Calculated properties

* In₂AsSb [#166]: r2SCAN meta-GGA softest optical mode frequency at q = 0 (negative if unstable) 74.20 cm-1, coefficient of linear expansion at room temperature averaged over the three principal axes 18.94 10⁻⁶/K, macroscopic Grüneisen parameter at room temperature 2.205, molar heat capacity at constant pressure and 300 K 103.04 J/(mol K), entropy at 298.15 K 189.96 J/(mol K)
* CuGaO2 [Pna21]: r2SCAN meta-GGA phonon entropy Sph(50 K) 15.6 J/(mol K), phonon entropy Sph(100 K) 38.8 J/(mol K), phonon entropy Sph(200 K) 76.4 J/(mol K), phonon entropy Sph(298 K) 105.6 J/(mol K), phonon entropy Sph(600 K) 167.2 J/(mol K), phonon entropy Sph(1000 K) 216.0 J/(mol K); vs measured: CuGaO2 (R-3m): standard entropy 83.3 J/(mol K) (298 K)
* LaCo₉Ga₄ [#140]: r2SCAN meta-GGA convex hull distance ΔE_hull 52 meV/atom, cohesion energy 4.31 eV per atom, DOS at EF 0.83 per eV per atom, bare electronic specific heat coefficient γ 27.4 mJ/(mol K²), mass density 8.32 g/cm³
* Zr4CoN2 [Cmcm]: r2SCAN, harmonic, at constant volume molar heat capacity at constant volume at 298 K (harmonic, r²SCAN) 150.5 J/(mol K)
* Zr₂BiSb₂ [#127]: r2SCAN meta-GGA convex hull distance ΔE_hull 98 meV/atom, cohesion energy 4.30 eV per atom, DOS at EF 0.48 per eV per atom, bare electronic specific heat coefficient γ 5.65 mJ/(mol K²), mass density 8.53 g/cm³, energy of formation including the spin-orbit interaction -0.560 eV per atom
* CaLaN₄ [#5]: r2SCAN, harmonic ratio of the frequencies just above and just below the lowest phonon gap in r2SCAN (1 for a gapless spectrum) 1.12, r2SCAN zero-point vibrational energy 69.6 meV/atom, r²SCAN-calculated S_vib at 298 K 132.6 J/(mol K)
* G-phase Ti₆Ni₇Al₁₆: r2SCAN, quasi-harmonic to first order, at constant pressure, with the electrons' part, if any heat capacity at constant pressure at room temperature (r2SCAN) 647 J/(mol K)
* Te₂O₃F₂ [#2]: r2SCAN+rVV10 phonon entropy Sph(50 K) 16.8 J/(mol K), phonon entropy Sph(100 K) 50.4 J/(mol K), phonon entropy Sph(200 K) 114.1 J/(mol K), phonon entropy Sph(298 K) 165.2 J/(mol K), phonon entropy Sph(600 K) 272.3 J/(mol K), phonon entropy Sph(1000 K) 358.4 J/(mol K)